According to DFT-r2SCAN, Li$_{4}$GeRuO$_{6}$ in C2 has a magnetic moment per atom of 0.2 Bohr magnetons per atom. At the HISS level, FeRh$_{3}$Al$_{2}$ in P4/mmm ([100] axis strained uniaxially by +3%) shows a magnetic moment per atom of 0.7 Bohr magnetons per atom. According to r2SCAN+rVV10, CdAu$_{2}$GeSe$_{2}$S$_{2}$ in C2 has a magnetic moment per atom of 0.0 Bohr magnetons per atom. At the DFT-r2SCAN level, La2Ni3 in Cmcm shows a magnetic moment per atom of 0.0 Bohr magnetons per atom. At the DFT-r2SCAN level, CoZn in Pmma shows a magnetic moment per atom of 0.0 Bohr magnetons per atom. According to r2SCAN+U, Li$_{2}$Mn(CO$_{3}$)(PO$_{4}$) in P2$_{1}$/m has a magnetic moment per atom of 0.3 Bohr magnetons per atom. According to r2SCAN+U, MnAl$_{2}$(PO$_{4}$)$_{2}$F$_{2}$·5H$_{2}$O in P-1 has a magnetic moment per atom of 0.2 Bohr magnetons per atom. According to optB86b-vdW, HfHg in P4/nmm has a magnetic moment per atom of 0.0 Bohr magnetons per atom.